Computed values

NaAsTeO5 in P-1, no. 2; r2SCAN; average Bader volume of Na: 8.9 Å³; average Bader volume of As: 7.9 Å³; average Bader volume of Te: 17.6 Å³; average Bader volume of O: 16.2 Å³
Cd2CaAs2 in P-3m1, no. 164; r2SCAN; first-order pressure coefficient of the electronic gap: 57.2 meV/GPa; calculated hydrostatic deformation potential of the gap (dE_g/dlnV): -3.15 eV; calculated change in the smallest direct energy gap per unit volumetric strain: -3.15 eV; B: 55.1 GPa